rhombohedral Pb₆CdSTe₆ (space group R3m), +1.5% biaxial strain in the (0001) plane, other dimensions held
functional: MACE-MPA-0 (machine-learned potential)
lowest Γ-point phonon frequency excluding acoustic modes (imaginary reported as negative): -27.56 1/cm

Ti4V2Mo (space group R-3m)
functional: DFT (r2SCAN)
reflectivity (450 nm): 49 %
reflectivity (550 nm): 52 %
reflectivity (633 nm): 55 %
reflectivity (650 nm): 57 %

alumina, N hopping between interstitial positions, θ-phase, -1 charge state
functional: RPA+ on HSE06's orbitals
remark: this method missed its lab check
migration energy along the [0 1 0] direction: 0.95 eV

monoclinic K₄EuGe₂Se₆ (space group C2)
functional: r2SCAN+rVV10
germanium 4s band centre (filled states only, valence band top at zero): -10.56 eV
Ge 4p PDOS per atom integrated over occupied states: 2.3
Se 4p PDOS per atom integrated over occupied states: 4.8
selenium 4p band centre (filled states only, valence band top at zero): -3.37 eV

Rb2Mn3S4 (space group Ibam)
functional: r2SCAN+rVV10 shifted to the HSE06 gap
absorption threshold for vertical transitions at α = 1 μm⁻¹: 3.60 eV
computed absorption onset relative to the band gap: 0.17 eV
absorption threshold for vertical transitions at α = 10 μm⁻¹: 4.05 eV
α at 589 nm (direct transitions only): 0.00 per μm
theoretical maximum power conversion efficiency of a 0.5 μm thick solar cell from direct absorption: 0.9 %

orthorhombic CsSmZnTe₃ (001) surface (space group Cmcm), terminated by a half layer of CsZnTe, with Te beneath
functional: r2SCAN+rVV10
surface energy σ: 0.48 J/m^2

tetragonal Ti₃Si (space group I-4)
functional: DFT (r2SCAN)
total magnetic moment per atom: 0.00 μ_B/atom

rhombohedral CsCl₃ (space group R-3m)
functional: hybrid DFT (HSE06)
computed electronic band gap: 3.81 eV